Computed values

Task: estimate the HSE06 result for trigonal HgThAsP (space group P3m1).
Answer: cell volume 108.9 Å³, number of atoms in the cell 4 and volume per atom 27.23 Å³

Q: What does vdW-DF2 give for TiPtTe4 (space group P2/m)?
A: The cell volume is 188.7 Å³, the number of atoms in the cell is 6 and the volume per atom is 31.45 Å³.

Q: What does r2SCAN+D3(BJ)-ATM give for monoclinic WMoTa2Si2C6 (space group Cm)?
A: The cell volume (24 atoms) is 295.2 Å³ and the volume per atom is 12.30 Å³.

Task: estimate the vdW-DF2 result for YSb2 (space group P6/mmm).
Answer: cell volume (Z = 1) 92.94 Å³

Q: What does AM05 give for rock-salt ScN (space group Fm-3m)?
A: The cell volume is 89.57 Å³, the number of formula units Z is 4 and the volume per atom is 11.20 Å³.

Task: estimate the r2SCAN result for trigonal Te (space group P3121).
Answer: cell volume (3 atoms) 109.3 Å³

Q: What does r2SCAN+rVV10 give for monoclinic Cd2Ba2SbAs2 (space group C2/m)?
A: The cell volume (28 atoms) is 848.7 Å³.

Q: What does r2SCAN give for cubic GaPdCr6 (space group Pm-3)?
A: The cell volume is 96.16 Å³ and the number of atoms in the cell is 8.

Q: What does r2SCAN give for wolframite-type MgWO4 (space group P2/c)?
A: The cell volume (Z = 2) is 131.3 Å³.

Task: estimate the PET-OMat-S (machine-learned potential) result for orthorhombic FeThB4 (space group Cmmm).
Answer: cell volume (Z = 4) 249.6 Å³ and volume per atom 10.40 Å³

Q: What does PBEsol give for orthorhombic FeAs2 (space group Pnnm)?
A: The cell volume (6 atoms) is 88.22 Å³.

Task: estimate the MACE-MPA-0 (machine-learned potential) result for trigonal Al5Ni (space group P-3m1).
Answer: cell volume 91.04 Å³ and number of formula units Z 1

Task: estimate the PBEsol result for rhombohedral NiLa2Ba (space group R3m).
Answer: cell volume (hexagonal axes) 425.1 Å³ and number of formula units Z 3

Q: What does PBEsol give for trigonal Ir2PtCoSi5 (space group P3m1)?
A: The cell volume (9 atoms) is 132.3 Å³.

Q: What does r2SCAN+rVV10 give for 1T-TaTe2 (space group P-3m1)?
A: The cell volume is 82.65 Å³, the number of formula units Z is 1 and the volume per atom is 27.55 Å³.

Q: What does AM05 give for cubic InCdLi2 (space group F-43m)?
A: The cell volume is 292.1 Å³ and the number of formula units Z is 4.

Task: estimate the r2SCAN result for monoclinic MoLa3O6 (space group P2_1/m).
Answer: cell volume (Z = 4) 680.8 Å³

Task: estimate the r2SCAN result for rhombohedral InBN2 (space group R3m).
Answer: cell volume (hexagonal axes) 127.1 Å³ and number of formula units Z 3

Q: What does r2SCAN give for tetragonal UMgSr2O6 (space group I4/m)?
A: The cell volume is 275.2 Å³ and the number of atoms in the cell is 20.

Q: What does OFR2 give for Ag5Ga (space group C2/m)?
A: The cell volume (12 atoms) is 199.8 Å³.

Task: estimate the MS-B86bl result for tetragonal GaZnIr2 (space group I4/mmm).
Answer: cell volume (8 atoms) 108.3 Å³

Task: estimate the r2SCAN+rVV10 result for monoclinic Sc4SeS4 (space group Cm).
Answer: cell volume 355.0 Å³ and number of atoms in the cell 18

Q: What does PET-OMAD-S (machine-learned potential) give for rhombohedral CuV2C (space group R3m)?
A: The cell volume (hexagonal axes) is 132.9 Å³ and the number of atoms in the cell is 12.

Task: estimate the r2SCAN result for monoclinic NbLaSr2O6 (space group Pc).
Answer: cell volume (20 atoms) 299.4 Å³